First-principles data

[r2SCAN] TaNb6V (Cmmm): modulus of the V atomic spin moment with SO coupling = 1.66 Bohr magnetons
[r2SCAN] Co3Pt4Cu (P4/mmm): modulus of the Co atomic spin moment with SO coupling = 2.20 Bohr magnetons, total spin moment (SOC included) = 7.53 μB per formula unit
[r2SCAN+rVV10] potassium protactinium uranium sulfide K2PaUS6 (P4/mmm, tetragonal): modulus of the U atomic spin moment with SO coupling = 1.06 Bohr magnetons
[r2SCAN+rVV10] Tl2CeSbS4 (Imma, orthorhombic): modulus of the Ce atomic spin moment with SO coupling = 0.96 Bohr magnetons
[r2SCAN+U+rVV10] copper plutonium chloride Cu2PuCl6 (P21/c, monoclinic): modulus of the Pu atomic spin moment with SO coupling = 3.76 Bohr magnetons, total spin moment (SOC included) = 3.85 μB per formula unit
[r2SCAN] Hg2PdNpO6 (C2/m): modulus of the Np atomic spin moment with SO coupling = 0.89 Bohr magnetons
[r2SCAN+rVV10] SrGdCuTe2Se (Cmcm, orthorhombic): modulus of the Gd atomic spin moment with SO coupling = 6.97 Bohr magnetons
[r2SCAN] calcium titanium iridium oxide CaTi2IrO8 (Cmmm, orthorhombic): modulus of the Ir atomic spin moment with SO coupling = 0.78 Bohr magnetons
[r2SCAN+rVV10] TlReOCl4 (C2/m, monoclinic): modulus of the Re atomic spin moment with SO coupling = 0.66 Bohr magnetons
[r2SCAN] Ti3CoPt2 (P4/mmm): modulus of the Co atomic spin moment with SO coupling = 1.45 Bohr magnetons, total spin moment (SOC included) = 1.88 μB per formula unit
[r2SCAN] La2GdMg3Rh2Pt (Amm2): modulus of the Gd atomic spin moment with SO coupling = 7.10 Bohr magnetons, total spin moment (SOC included) = 7.40 μB per formula unit
[r2SCAN] FeNiIr4Ga2 (P4/mmm): modulus of the Fe atomic spin moment with SO coupling = 3.41 Bohr magnetons, modulus of the Ni atomic spin moment with SO coupling = 1.08 Bohr magnetons, modulus of the Ir atomic spin moment with SO coupling = 0.50 Bohr magnetons, total spin moment (SOC included) = 6.46 μB per formula unit
[r2SCAN+rVV10] francium osmium oxide Fr4OsO4 (I4/m, tetragonal): modulus of the Os atomic spin moment with SO coupling = 0.79 Bohr magnetons
[r2SCAN] intermetallic Ba8PtAu2Zn (P2/m, monoclinic): modulus of the Zn atomic spin moment with SO coupling = 0.16 Bohr magnetons, total spin moment (SOC included) = 0.32 μB per formula unit
[r2SCAN] intermetallic HfTi5Rh6 (Immm, orthorhombic): modulus of the Hf atomic spin moment with SO coupling = 0.23 Bohr magnetons
[r2SCAN] thallium palladium fluoride TlPdF3 (Pm-3m, cubic): modulus of the Pd atomic spin moment with SO coupling = 1.22 Bohr magnetons
[r2SCAN+rVV10] copper gold fluoride CuAu2F8 (P-1, triclinic): modulus of the Cu atomic spin moment with SO coupling = 0.76 Bohr magnetons, total spin moment (SOC included) = 1.00 μB per formula unit
[r2SCAN] intermetallic Fe3Ni3Pt2 (Pmmm, orthorhombic): modulus of the Ni atomic spin moment with SO coupling = 0.85 Bohr magnetons, modulus of the Pt atomic spin moment with SO coupling = 0.37 Bohr magnetons, total spin moment (SOC included) = 12.24 μB per formula unit
[r2SCAN+rVV10] sodium cerium hafnium telluride Na2CeHfTe4 (P2/m, monoclinic): modulus of the Ce atomic spin moment with SO coupling = 1.07 Bohr magnetons, modulus of the Hf atomic spin moment with SO coupling = 0.24 Bohr magnetons
[r2SCAN] intermetallic Pu2TcIn (P4/mmm, tetragonal): modulus of the Pu atomic spin moment with SO coupling = 4.67 Bohr magnetons, modulus of the Tc atomic spin moment with SO coupling = 1.20 Bohr magnetons
[r2SCAN] TiFe2Ir (F-43m): modulus of the Ti atomic spin moment with SO coupling = 0.47 Bohr magnetons, modulus of the Ir atomic spin moment with SO coupling = 0.49 Bohr magnetons, total spin moment (SOC included) = 5.02 μB per formula unit
[r2SCAN] CaRhTeO6 (P-31c, trigonal): modulus of the Rh atomic spin moment with SO coupling = 0.50 Bohr magnetons, total spin moment (SOC included) = 0.99 μB per formula unit
[r2SCAN] Rb2CeNpO6 (Fm-3m): modulus of the Np atomic spin moment with SO coupling = 0.96 Bohr magnetons
[r2SCAN+rVV10] rubidium protactinium neptunium sulfide Rb4PaNp3S8 (R-3m, rhombohedral): modulus of the Pa atomic spin moment with SO coupling = 1.04 Bohr magnetons, modulus of the Np atomic spin moment with SO coupling = 3.54 Bohr magnetons, total spin moment (SOC included) = 13.53 μB per formula unit
[r2SCAN] CsCm2Ti2NbO10 (Cm, monoclinic): magnitude of the Cm spin magnetic moment with spin-orbit coupling = 6.28 Bohr magnetons
[r2SCAN] intermetallic ScHf2Co2 (P4/mbm, tetragonal): modulus of the Co atomic spin moment with SO coupling = 1.06 Bohr magnetons
[r2SCAN] uranium manganese cobalt silicide U2MnCo3Si4 (P-4m2, tetragonal): modulus of the U atomic spin moment with SO coupling = 1.55 Bohr magnetons, modulus of the Mn atomic spin moment with SO coupling = 2.91 Bohr magnetons, total spin moment (SOC included) = 2.52 μB per formula unit
[r2SCAN] Pd2MnSn (P4/mmm): modulus of the Mn atomic spin moment with SO coupling = 4.28 Bohr magnetons
[r2SCAN] iron protactinium oxide FePa4O10 (I4/m, tetragonal): modulus of the Fe atomic spin moment with SO coupling = 3.38 Bohr magnetons, modulus of the Pa atomic spin moment with SO coupling = 0.12 Bohr magnetons, total spin moment (SOC included) = 0.55 μB per formula unit
[r2SCAN] Co2RhIr3 (R-3m): modulus of the Rh atomic spin moment with SO coupling = 0.31 Bohr magnetons, modulus of the Ir atomic spin moment with SO coupling = 0.26 Bohr magnetons
[r2SCAN+U] potassium thallium molybdenum fluoride KTl2MoF6 (Fm-3m, cubic): modulus of the Mo atomic spin moment with SO coupling = 1.73 Bohr magnetons, total spin moment (SOC included) = 3.00 μB per formula unit
[r2SCAN+U] LiPbMnCl6 (P-31c): modulus of the Mn atomic spin moment with SO coupling = 4.07 Bohr magnetons, total spin moment (SOC included) = 4.00 μB per formula unit